{"compound": "Ca5Si2N6", "space_group": "C2/m", "system": "p-type transport", "method": "r²SCAN + SOC", "Seebeck coefficient at 900 K (doping 1e+18 per cm³) [μV/K]": 757, "Seebeck coefficient at 900 K (doping 1e+19 per cm³) [μV/K]": 559, "Seebeck coefficient at 900 K (doping 1e+20 per cm³) [μV/K]": 361, "Seebeck coefficient at 900 K (doping 1e+21 per cm³) [μV/K]": 167}
{"compound": "zircon-type ScVO4", "space_group": "I41/amd", "system": "electrons", "method": "r²SCAN + SOC", "Seebeck coefficient at 900 K (doping 1e+18 per cm³) [μV/K]": -655, "Seebeck coefficient at 900 K (doping 1e+19 per cm³) [μV/K]": -457, "Seebeck coefficient at 900 K (doping 1e+20 per cm³) [μV/K]": -263, "Seebeck coefficient at 900 K (doping 1e+21 per cm³) [μV/K]": -99}
{"compound": "Ca2AgTaO6", "space_group": "P21/m", "system": "electrons", "method": "r²SCAN + SOC", "remark": "The undoped crystal's own electrons and holes change the coefficient by 10 μV/K or more up to 10¹⁸ per cm³ at 600 K and up to 10¹⁹ at 900 K, and the second set's often at heavier doping and lower temperature too. Those values hang on the gap, and on giving electrons and holes the same relaxation time. r2SCAN usually makes a gap too narrow. HSE06 gives these bands a gap of 1.67 eV", "Seebeck coefficient at 900 K (doping 1e+18 per cm³) [μV/K]": -152, "Seebeck coefficient at 900 K (doping 1e+19 per cm³) [μV/K]": -408, "Seebeck coefficient at 900 K (doping 1e+20 per cm³) [μV/K]": -341, "Seebeck coefficient at 900 K (doping 1e+21 per cm³) [μV/K]": -160}
{"compound": "SnSi2O6", "space_group": "C2/c", "system": "n-type carriers", "method": "HSE06 + SOC", "Seebeck coefficient at 900 K (doping 1e+18 per cm³) [μV/K]": -545, "Seebeck coefficient at 900 K (doping 1e+19 per cm³) [μV/K]": -349, "Seebeck coefficient at 900 K (doping 1e+20 per cm³) [μV/K]": -165}
{"compound": "CdHgS2", "space_group": "Pmn2_1", "system": "n-type carriers", "method": "r²SCAN + SOC", "remark": "The undoped crystal's own electrons and holes change the coefficient by 10 μV/K or more up to 10¹⁸ per cm³ at 900 K, and the second set's often at heavier doping and lower temperature too. Those values hang on the gap, and on giving electrons and holes the same relaxation time. r2SCAN usually makes a gap too narrow. HSE06 gives these bands a gap of 1.25 eV", "Seebeck coefficient at 900 K (doping 1e+18 per cm³) [μV/K]": -312, "Seebeck coefficient at 900 K (doping 1e+19 per cm³) [μV/K]": -171, "Seebeck coefficient at 900 K (doping 1e+20 per cm³) [μV/K]": -64}
{"compound": "cubic TiSrO3", "system": "p-type transport", "method": "HSE06 + SOC", "Seebeck coefficient at 900 K (doping 1e+18 per cm³) [μV/K]": 840, "Seebeck coefficient at 900 K (doping 1e+19 per cm³) [μV/K]": 642, "Seebeck coefficient at 900 K (doping 1e+20 per cm³) [μV/K]": 444, "Seebeck coefficient at 900 K (doping 1e+21 per cm³) [μV/K]": 248}
{"compound": "Ca2GeB2O7", "space_group": "P-42_1m", "system": "n-type carriers", "method": "HSE06 + SOC", "Seebeck coefficient at 900 K (doping 1e+18 per cm³) [μV/K]": -570, "Seebeck coefficient at 900 K (doping 1e+19 per cm³) [μV/K]": -373, "Seebeck coefficient at 900 K (doping 1e+20 per cm³) [μV/K]": -187, "Seebeck coefficient at 900 K (doping 1e+21 per cm³) [μV/K]": -65}
{"compound": "KGeON", "space_group": "Pca2_1", "system": "p-type transport", "method": "r²SCAN + SOC", "Seebeck coefficient at 900 K (doping 1e+18 per cm³) [μV/K]": 808, "Seebeck coefficient at 900 K (doping 1e+19 per cm³) [μV/K]": 610, "Seebeck coefficient at 900 K (doping 1e+20 per cm³) [μV/K]": 412, "Seebeck coefficient at 900 K (doping 1e+21 per cm³) [μV/K]": 218}
{"compound": "dolomite-type BaTiB2O6", "system": "n-type carriers", "method": "HSE06 + SOC", "Seebeck coefficient at 900 K (doping 1e+18 per cm³) [μV/K]": -777, "Seebeck coefficient at 900 K (doping 1e+19 per cm³) [μV/K]": -579, "Seebeck coefficient at 900 K (doping 1e+20 per cm³) [μV/K]": -381, "Seebeck coefficient at 900 K (doping 1e+21 per cm³) [μV/K]": -193}
{"compound": "Ag3ScP2O8", "space_group": "C2/m", "system": "n-type carriers", "method": "HSE06 + SOC", "Seebeck coefficient at 900 K (doping 1e+18 per cm³) [μV/K]": -578, "Seebeck coefficient at 900 K (doping 1e+19 per cm³) [μV/K]": -381, "Seebeck coefficient at 900 K (doping 1e+20 per cm³) [μV/K]": -193, "Seebeck coefficient at 900 K (doping 1e+21 per cm³) [μV/K]": -59}
{"compound": "Ta4Co5As5", "space_group": "I-4", "system": "electrons", "method": "HSE06 + SOC", "Seebeck coefficient at 900 K (doping 1e+18 per cm³) [μV/K]": -797, "Seebeck coefficient at 900 K (doping 1e+19 per cm³) [μV/K]": -599, "Seebeck coefficient at 900 K (doping 1e+20 per cm³) [μV/K]": -401, "Seebeck coefficient at 900 K (doping 1e+21 per cm³) [μV/K]": -206}
{"compound": "CuBaN", "space_group": "C2/c", "system": "n-type carriers", "method": "HSE06 + SOC", "Seebeck coefficient at 900 K (doping 1e+18 per cm³) [μV/K]": -295, "Seebeck coefficient at 900 K (doping 1e+19 per cm³) [μV/K]": -284, "Seebeck coefficient at 900 K (doping 1e+20 per cm³) [μV/K]": -127}